Q: What does r²SCAN give for orthorhombic MnFeB (manganese iron boride) (Cmcm)?
A: The net spin moment is 1.5 Bohr magnetons per atom.

Task: estimate the HSE result for orthorhombic BaCuMnSe3 (barium copper manganese selenide) (Cmcm).
Answer: net spin moment 0.7 Bohr magnetons per atom

Task: estimate the r²SCAN result for cubic Gd-Al compound GdAl2 (Fd-3m).
Answer: net spin moment 2.5 Bohr magnetons per atom
In the lab, it shows a saturation moment per atom of 2.37 μB (MgCu2 type, single crystal, 4.2 K, induction magnetometry).

Task: estimate the AM05 result for MnCd3Se4 (P-42m).
Answer: net spin moment 0.0 Bohr magnetons per atom

Task: estimate the r²SCAN result for a (110)-oriented film of Mn-Pt-Al compound MnPt2Al (slab thickness of about 12 Å) (remark: not the ground state).
Answer: net spin moment 1.1 Bohr magnetons per atom

Task: estimate the r²SCAN result for LiNbN2 (I-42d).
Answer: net spin moment 0.0 Bohr magnetons per atom

Q: What does BLYP give for the (110) facet of monoclinic K2RuBr6 (potassium ruthenium bromide) (C2/m) (thickness t = 11.7 Å)?
A: The net spin moment is 0.2 Bohr magnetons per atom.

Task: estimate the r²SCAN result for rhombohedral LiBa5Nb4O15 (lithium barium niobium oxide) (R-3m).
Answer: net spin moment 0.0 Bohr magnetons per atom

Task: estimate the r2SCAN+rVV10 result for tetragonal CsLiCoSe2 (cesium lithium cobalt selenide) (I-4m2).
Answer: net spin moment 0.0 Bohr magnetons per atom

Task: estimate the r²SCAN result for Sr8Mn2PtN8 (C2/m).
Answer: net spin moment 0.0 Bohr magnetons per atom

Task: estimate the HSE06+D3 result for rhombohedral InAs (indium arsenide) (R3m).
Answer: net spin moment 0.0 Bohr magnetons per atom

Q: What does DFT-LDA give for rhombohedral Zr-V-Al compound Zr2VAl3 (R-3m) (+2.4% strain applied along the [0001] axis)?
A: The net spin moment is 0.0 Bohr magnetons per atom.

Q: What does r²SCAN give for monoclinic Ge2HgO5 (C2/c)?
A: The net spin moment is 0.0 Bohr magnetons per atom.

Task: estimate the r2SCAN+rVV10 result for tetragonal Hf-Co-Ga compound HfCoGa5 (P4/mmm).
Answer: net spin moment 0.0 Bohr magnetons per atom

Q: What does r²SCAN give for hexagonal Ca3OsN3 (calcium osmium nitride) (P63/m)?
A: The net spin moment is 0.0 Bohr magnetons per atom.

Task: estimate the r²SCAN result for tetragonal Co-Rh-Zn compound CoRh2Zn (P4/mmm).
Answer: net spin moment 1.0 Bohr magnetons per atom

Task: estimate the r2SCAN+U result for monoclinic Sr5Fe4MoO15 (strontium iron molybdenum oxide) (C2/m).
Answer: net spin moment 0.3 Bohr magnetons per atom

Q: What does r²SCAN give for tetragonal CeCo4B4 (cerium cobalt boride) (P42/nmc)?
A: The net spin moment is 0.0 Bohr magnetons per atom.

Q: What does r²SCAN give for orthorhombic LaGdO3 (lanthanum gadolinium oxide) (Pnma)?
A: The net spin moment is 0.0 Bohr magnetons per atom.

Task: estimate the r2SCAN+rVV10 result for monoclinic LiCd2InS4 (lithium cadmium indium sulfide) (Cm).
Answer: net spin moment 0.0 Bohr magnetons per atom

Task: estimate the r2SCAN+rVV10 result for Ba5PtSe4 (I4/m).
Answer: net spin moment 0.0 Bohr magnetons per atom

Task: estimate the r²SCAN result for monoclinic Ta-Fe-Pt compound Ta2Fe3Pt4 (C2/m).
Answer: net spin moment 0.9 Bohr magnetons per atom

Task: estimate the r²SCAN result for tetragonal Mn3B2 (manganese boride) (P4/mbm).
Answer: net spin moment 1.1 Bohr magnetons per atom

Q: What does r²SCAN give for monoclinic Mn2AuC (manganese gold carbide) (C2/m)?
A: The net spin moment is 1.4 Bohr magnetons per atom.